Within optB86b-vdW, a two-dimensional (2D) nanosheet of NiSe2 (nickel diselenide) (#164) (3-layer stack) is found to have a cleavage energy of 0.72 J/m2.

Within DFT (r2SCAN), Ca2ZnO3 (Immm) is found to have a density of 4.334 g/cm³, a mean distance to the nearest neighbour of 2.240 Å, a lattice constant a of 3.251 Å, a lattice constant b of 4.703 Å, a lattice constant c of 9.702 Å and a mean distance from the Zn site to its 6 nearest neighbours of 2.251 Å.